Calculated properties

- MoNiIr intermetallic (Imm2): r2SCAN energy above hull 37 meV/atom, cohesive energy 6.00 eV/atom, states at Fermi level 0.70 per eV per atom, unenhanced Sommerfeld coefficient 4.95 mJ/(mol K²), density 14.3 g/cm³, formation energy with spin-orbit coupling -0.193 eV/atom
- BaSi$_2$ (barium disilicide) (P4$_3$32): r2SCAN isochoric heat capacity (50 K) 21.0 J/(mol K), isochoric heat capacity (100 K) 42.6 J/(mol K), isochoric heat capacity (200 K) 62.4 J/(mol K), isochoric heat capacity (298 K) 68.7 J/(mol K), isochoric heat capacity (600 K) 73.2 J/(mol K), isochoric heat capacity (1000 K) 74.1 J/(mol K)
- SrCaAu$_4$ intermetallic (Immm): r2SCAN energy above hull 15 meV/atom, cohesive energy 3.69 eV/atom, states at Fermi level 0.29 per eV per atom, unenhanced Sommerfeld coefficient 4.14 mJ/(mol K²), density 10.55 g/cm³, formation energy with spin-orbit coupling -0.755 eV/atom
- amorphous (ZrO$_2$)$_{0.76}$(Ta$_2$O$_5$)$_{0.17}$(HfO$_2$)$_{0.07}$: r2SCAN+rVV10 (remark: a learned potential made the glass) vibrational entropy at 300 K 2.30 k_B per atom, zero-point energy 69.7 meV/atom
- TiNb$_4$Mo$_3$ intermetallic (Pmmm): r2SCAN energy above hull 22 meV/atom, cohesive energy 6.00 eV/atom, states at Fermi level 0.94 per eV per atom, unenhanced Sommerfeld coefficient 17.76 mJ/(mol K²), density 8.72 g/cm³
- titanium vanadium sulfide (Ti$_4$VS$_8$) (R-3m): r2SCAN energy above hull 38 meV/atom, cohesive energy 5.14 eV/atom, states at Fermi level 0.35 per eV per atom, unenhanced Sommerfeld coefficient 10.8 mJ/(mol K²), density 3.47 g/cm³
- CoAu$_5$In$_2$Bi$_2$ intermetallic (P3m1), 1 GPa: PBEsol+DMFT electronic heat capacity coefficient γ 13.52 mJ/(mol K²)
- Rh$_5$Pt intermetallic (P4/mmm): r2SCAN energy above hull 7 meV/atom, cohesive energy 5.49 eV/atom, states at Fermi level 1.36 per eV per atom, unenhanced Sommerfeld coefficient 19.26 mJ/(mol K²), density 14.05 g/cm³, formation energy with spin-orbit coupling -0.012 eV/atom